Calculated properties

Within r²SCAN+rVV10 shifted to the HSE06 gap, RbLuSe2 (rubidium lutetium selenide) (P63/mmc) is found to have a n_⊥c (λ = 589 nm) of 2.46 and a n (E ∥ c, λ = 589 nm) of 2.34. BMnNa3O7P (P21/m) was studied in r²SCAN+U, where its effective mass of holes in the b direction equals 3.1 mₑ.